Computed values

According to r²SCAN with HSE06 band edges, Ti$_{3}$Pd in contact with amorphous zirconia (remark: a learned potential made the glass; doubtful) has a hole barrier of 4.127 eV.
According to r²SCAN with HSE06 band edges, Bi$_{3}$Zr in contact with amorphous hafnium oxide (remark: a learned potential made the glass; doubtful) has a hole barrier of 4.043 eV.
According to r²SCAN with HSE06 band edges, crystalline Ni on amorphous ZrO2 with 2 O/nm² between them (remark: a learned potential made the glass; doubtful) has a hole barrier of 2.998 eV.
According to r²SCAN+rVV10 with HSE06 band edges, a hexagonal NdGa$_{2}$(10$\bar{1}$2)/monoclinic bismuth diselenide (100) Schottky contact (remark: this method failed a lab check: a barrier's change between two metals on one substrate; 4f levels left out) has a hole barrier of 1.06 eV.
According to r²SCAN with HSE06 band edges, crystalline MoNi in contact with amorphous zirconia, interfacial oxygen 4.5 nm⁻² (remark: a learned potential made the glass; doubtful) has a hole barrier of 3.384 eV.
At the r²SCAN with HSE06 band edges level, largely disordered Zr$_{3}$Cd in contact with amorphous alumina, interfacial oxygen 7 nm⁻² (remark: a learned potential made the glass; doubtful) shows a hole barrier of 4.686 eV.
At the r²SCAN with HSE06 band edges level, Tl$_{3}$Zr in contact with amorphous alumina (remark: a learned potential made the glass; doubtful) shows a hole barrier of 4.617 eV.
According to r²SCAN with HSE06 band edges, trimolybdenum silicide in contact with amorphous hafnium oxide (remark: a learned potential made the glass; doubtful) has a hole barrier of 4.008 eV.
At the r²SCAN with HSE06 band edges level, crystalline Be on amorphous Al2O3 (remark: a learned potential made the glass; doubtful) shows a hole barrier of 3.792 eV.
At the r²SCAN with HSE06 band edges level, Al$_{3}$Co in contact with amorphous zirconia (remark: a learned potential made the glass; doubtful) shows a hole barrier of 4.26 eV.
At the r²SCAN with HSE06 band edges level, RuSn in contact with amorphous alumina (remark: a learned potential made the glass; doubtful) shows a hole barrier of 3.999 eV.
At the r²SCAN+rVV10 with HSE06 band edges level, a hexagonal cobalt(10$\bar{1}$0)/monoclinic bismuth disulfide (10$\bar{1}$) Schottky contact (remark: this method failed a lab check: a barrier's change between two metals on one substrate) shows a hole barrier of 0.89 eV.
According to r²SCAN with HSE06 band edges, BiLu in contact with amorphous zirconia (remark: a learned potential made the glass; doubtful) has a hole barrier of 4.345 eV.
According to r²SCAN with HSE06 band edges, Ir$_{3}$Sn in contact with amorphous zirconia (remark: a learned potential made the glass; doubtful) has a hole barrier of 3.416 eV.
According to r²SCAN with HSE06 band edges, largely disordered scandium in contact with amorphous hafnium oxide, interfacial oxygen 7 nm⁻² (remark: a learned potential made the glass; doubtful) has a hole barrier of 4.659 eV.
At the r²SCAN with HSE06 band edges level, crystalline W$_{3}$TiC$_{4}$ in contact with amorphous hafnium silicate (remark: a learned potential made the glass; doubtful) shows a hole barrier of 4.174 eV.
According to r²SCAN with HSE06 band edges, crystalline WZr on amorphous HfO2 (remark: a learned potential made the glass; doubtful) has a hole barrier of 4.375 eV.
At the r²SCAN with hybrid band edges level, amorphous Ta$_{0.7}$Er$_{0.3}$O$_{2.2}$ deposited on 4H-SiC (remark: a learned potential made the glass; 4f levels left out) shows a hole barrier of 2.171 eV.
According to r²SCAN with HSE06 band edges, Zr3Ir on amorphous ZrO2 (remark: a learned potential made the glass; doubtful) has a hole barrier of 4.23 eV.
At the r²SCAN with hybrid band edges level, amorphous Al0.6Nd0.4O1.09N0.27 on GaN (remark: a learned potential made the glass; 4f levels left out) shows a hole barrier of -0.086 eV.
According to r²SCAN with HSE06 band edges, V$_{3}$Os in contact with amorphous alumina (remark: a learned potential made the glass; doubtful) has a hole barrier of 4.30 eV.
At the r²SCAN with HSE06 band edges level, crystalline W$_{3}$Zr in contact with amorphous zirconia, interfacial oxygen 2 nm⁻² (remark: a learned potential made the glass; doubtful) shows a hole barrier of 4.117 eV.
At the r²SCAN with HSE06 band edges level, largely disordered SrZr on amorphous HfO2 with 7 O/nm² between them (remark: a learned potential made the glass; doubtful) shows a hole barrier of 4.714 eV.